crystal	space group	case	theory	remark	formation energy with Fermi level at valence band top (charge 0) [eV]
C$_6$H$_7$NO$_2$S (benzenesulfonamide)	Pc, no. 7	vacant O site, site 2a at 0.67 0.15 0.26, in equilibrium with the phases into which the crystal would decompose	r²SCAN+rVV10 with HSE06 band edges	further charges may be stable	0.12